DFT results

Q: What does r²SCAN give for monoclinic Sr2CuGe2 (#12)?
A: The field gradient Vzz (Cu) is 7.74 ×10²¹ V/m², the field gradient's asymmetry (Cu) is 0.22, the quadrupole coupling size (Cu) is 41.2 MHz and the highest NQR line (Cu) is 20.8 MHz.

Q: What does r²SCAN give for orthorhombic Ag5BiSe4 (#71)?
A: The field gradient Vzz (Bi) is 1.92 ×10²¹ V/m², the field gradient's asymmetry (Bi) is 0.60, the quadrupole coupling size (Bi) is 19.6 MHz and the highest NQR line (Bi) is 3.18 MHz.

Task: estimate the r²SCAN+rVV10 result for monoclinic Li2CaAt4 (#12).
Answer: field gradient Vzz (Li) 0.035 ×10²¹ V/m², field gradient's asymmetry (Li) 0.59, quadrupole coupling size (Li) 0.034 MHz, highest NQR line (Li) 0.018 MHz, field gradient Vzz (Ca) -0.53 ×10²¹ V/m² and field gradient's asymmetry (Ca) 0.17

Task: estimate the r²SCAN result for monoclinic Ca8AgAu2 (#8).
Answer: field gradient Vzz (Ag) 4.55 ×10²¹ V/m² and field gradient's asymmetry (Ag) 0.70